We ran HSE06 + spin-orbit coupling on conduction electrons in orthorhombic ZrGeTeSe3 (space group Cmc21) and found that its thermopower S with 1e+18 carriers/cm³ at 900 K is -466 uV/K, its thermopower S with 1e+19 carriers/cm³ at 900 K is -444 uV/K, its thermopower S with 1e+20 carriers/cm³ at 900 K is -255 uV/K and its thermopower S with 1e+21 carriers/cm³ at 900 K is -89 uV/K.

When BN(110) [F-43m] on top of Si3N4(10-10) [P31c] is calculated with r2SCAN+rVV10, the interface separation energy is 1.62 J/m2, the shortest nearest-neighbour distance across the interface is 1.47 Å and the interface dipole (ID) is -0.76 eV.

We ran vdW-DF-C09 on C6Cl4O2 (space group P21/c) (remark: doubtful) and found that its electron effective mass is 2.51 m_0.

We ran r2SCAN+rVV10 with HSE06 band edges on a vacant Te site in tetragonal Mg2Cd3TeS4 (space group I-4m2) (Δμ at the growth limit of lowest defect ΔHf) and found that its formation energy (EF = Eg/2) is 1.12 eV.